PBEsol gives Pt2Pd2GeNi in Pmmm (remark: another spin order may be lower) a net magnetic moment of 1.03 μB/formula unit.

r²SCANh gives BiBaO2Cl in Cmcm, #63 a net magnetic moment of 0.00 μB/formula unit.